Computed values

Crystal	Space group	Functional	Reflectivity at 450 nm [%]	Reflectivity at 550 nm [%]	Reflectivity at 633 nm [%]	Reflectivity at 650 nm [%]
trigonal Pt2AcLiSi2	P-3m1	r2SCAN meta-GGA	45	49	48	48
rhombohedral Au2Mg4Ge	R-3m	r2SCAN meta-GGA	76	71	67	67